DFT results

Experiment gives BiPdSe (P213) a density of 9.86 g/cm³ (padmaite). Calculations on BiPdSe (P213) with r2SCAN meta-GGA yield a D$_{calc}$ of 9.55 g cm⁻³, an E$_{compound}$ − E$_{competing}$ phases of -25 meV/atom, a cohesion energy of 3.38 eV/atom and a total DOS at the Fermi energy of 0.39 per eV per atom.